## Ti3O2 (C2/m)
r²SCAN+U results
volume per atom: 11.7 Å3/atom

## C12H24N2O2 (P21/c)
r²SCAN+rVV10 results
E_hull: 113 meV/atom
E_coh: 4.33 eV atom⁻¹
density: 1.29 g/cc

## HgAu2SiSeTe3 (P1)
HSE results
remark: doubtful: it includes the strain energy of another functional's geometry
ΔEf: -0.09 eV atom⁻¹

## PuCs2Br5Cl (I4mm)
r²SCAN+rVV10 results
net spin moment: 0.00 μB/atom

## CoNi9Ge2 (P4/mmm)
r²SCAN results
imaginary dielectric function ε2 (interband only) at 0.5 eV: 62
imaginary dielectric function ε2 (interband only) at 0.75 eV: 85
imaginary dielectric function ε2 (interband only) at 1 eV: 81
imaginary dielectric function ε2 (interband only) at 1.25 eV: 62
imaginary dielectric function ε2 (interband only) at 1.5 eV: 44
imaginary dielectric function ε2 (interband only) at 2 eV: 25

## orthorhombic barium metaniobate (C222_1), (110) facet, NbO2-terminated, with BaNbO3 beneath
r²SCAN results
ESS − EV (filled surface states): 0.70 eV
direction-averaged surface stress (tensile positive): -0.4 N/m

## 2H-tantalum ditelluride
r²SCAN+D3(BJ) results
density: 8.811 g/cc
nearest-neighbor distance averaged over all atoms: 2.792 angstrom
a-axis length: 3.679 angstrom
c-axis lattice parameter: 14.03 angstrom
shortest interatomic distance involving Ta: 2.792 angstrom
lab value: TaTe2 (phase not stated): density 9.4 g/cm³ (monoclinic)

## Ca2Te3O8 (C2/c)
r²SCAN results
shear modulus of elasticity: 19.9 GPa
Young's modulus of elasticity: 48.4 GPa
Poisson ratio: 0.21
density: 4.07 g/cc
modulus of hydrostatic compression: 28.1 GPa
A^U: 0.96

## PtRhRuTa (Pmmm)
r²SCAN results
CIELAB lightness: 83
a* value: -1
yellowness (b*): 1
C* (CIELAB color): 1

## PtY6Se3S2 (C2/m)
r²SCAN results
44 component of the elastic stiffness tensor in Voigt notation: 71.1 GPa
55 component of the elastic stiffness tensor in Voigt notation: 38.9 GPa
66 component of the elastic stiffness tensor in Voigt notation: 35.4 GPa
15 component of the elastic stiffness tensor in Voigt notation: 15.4 GPa
25 component of the elastic stiffness tensor in Voigt notation: -9.7 GPa
35 component of the elastic stiffness tensor in Voigt notation: -6.4 GPa

## Na6PF12 (P-1)
HSE results
calculated energy band gap: 2.20 eV

## CaNi4Sn (F-43m), 119Sn Mössbauer spectrum
r²SCAN results
Sn Mössbauer isomer shift with respect to CaSnO3 or SnO2: 1.79 mm/s
quadrupole splitting ΔEQ of Sn: 0.00 mm/s

## Ga2AgMg (I4/mmm)
r²SCAN results
reflectivity for light of wavelength 450 nm: 84 %
reflectivity for light of wavelength 550 nm: 84 %
reflectivity for light of wavelength 633 nm: 84 %
reflectivity for light of wavelength 650 nm: 84 %

## AlBeZn3AsS4 (P2_1)
r²SCAN results
ΔEf: -0.93 eV atom⁻¹

## Ag2Cd2InGa (Pm), +3.6% biaxial strain in the (001) plane, other dimensions held
HSE results
remark: doubtful: it relaxed to a cell whose proportions differ from the given one's by over 8%
calculated energy band gap: 0.00 eV

## InMnAgTe3 (Cm), (010) facet, InMnAgTe3-terminated, with InMnAgTe3 beneath
r²SCAN+rVV10 results
magnetic moment within the atomic spheres of the uppermost Mn atoms: 4.37 μ_B